According to WC, Si2CGe (No. 160) has a unit cell volume (hexagonal axes, Z = 3) of 180.6 Å³ and a volume per atom of 15.05 Å³.
At the r2SCAN+rVV10 level, LuCrSe3 (No. 62) shows a unit cell volume of 422.6 Å³ and a number of atoms in the cell of 20.